Calculated properties

formula & space group & theory & result \\
\hline
MgCoGa$_{4}$ & Pmma, orthorhombic & r2SCAN & unit cell volume (12 atoms) 189.2 Å³ \\
C$_{10}$H$_{20}$O$_{4}$ & P$\bar{1}$, triclinic & r2SCAN+rVV10 & unit cell volume (Z = 2) 518.8 Å³ \\
V$_{2}$SiO$_{5}$ & Fddd, orthorhombic & r2SCAN & unit cell volume 714.2 Å³; number of atoms in the cell 64 \\
Na4CuTeO6 & C2/m & r2SCAN & unit cell volume (24 atoms) 284.9 Å³ \\
Pb2TeSe & P4/mmm & rev-vdW-DF2 & volume of the conventional unit cell 128.5 Å³; number of formula units Z 1; volume per atom 32.12 Å³ \\
NaFeO$_{6}$I & P312, trigonal & PET-OMat-S (machine-learned potential) & cell volume (Z = 1) 121.9 Å³; volume per atom 13.54 Å³ \\
Hg$_{2}$SeTe & Pmmn, orthorhombic & r2SCAN & conventional cell volume 209.1 Å³; number of formula units Z 2 \\
perovskite KVF$_{3}$ & Pm$\bar{3}$m, cubic & PBE & conventional cell volume (5 atoms) 72.55 Å³; volume per atom 14.51 Å³ \\
K$_{2}$HfH$_{2}$F$_{4}$ & Amm2, orthorhombic & r2SCAN & volume of the conventional unit cell (Z = 2) 231.9 Å³; volume per atom 12.88 Å³ \\
Ag$_{2}$B$_{2}$S$_{3}$Se & C2, monoclinic & LDA & unit cell volume 255.9 Å³; number of formula units Z 2; volume per atom 15.99 Å³ \\
2H-CuAlO2 & P63/mmc & SevenNet-0 (machine-learned potential) & unit cell volume (Z = 2) 81.82 Å³ \\
Co2PtSi6 & Immm & PBE & conventional cell volume (Z = 2) 250.6 Å³ \\